Simulation summary

Task: estimate the r²SCAN result for amorphous Si-Ta-O-N (cation ratio Si:Ta = 83:17, N/(N+O) = 0.05) (remark: a learned potential made the glass).
Answer: ΔE$_f$ -2.797 eV atom⁻¹

Task: estimate the HSE06 result for lepidocrocite (iron oxyhydroxide) (Cmcm, no. 63).
Answer: largest magnitude of the magnetisation integrated over one Fe-centred atomic sphere 4.01 Bohr magnetons and largest magnitude of the magnetisation integrated over one O-centred atomic sphere 0.17 Bohr magnetons
As measured, FeO2H (α (goethite), Pnma) has an ordered moment of 4 μB (for Fe).

Task: estimate the r²SCAN result for K$_2$RhTe$_3$O$_{12}$ (R$\bar{3}$m, no. 166).
Answer: electron density-of-states effective mass 8.1 mₑ, effective conduction band density of states (300 K) 5.8e+20 cm^-3, energy difference from the first conduction band to the next with the same spin 1.42 eV, hole eff. mass 2.7 mₑ, density-of-states mass m$_d$* for holes 3.5 mₑ and effective density of states at the valence band edge at 300 K 1.6e+20 cm^-3

Task: estimate the r2SCAN+rVV10 result for the 119Sn Mössbauer spectrum of GaSnBiTe (R3m, no. 160).
Answer: Sn isomer shift δ (vs. CaSnO$_3$ or SnO$_2$) 1.96 mm/s and quadrupole asymmetry parameter for tin 0.00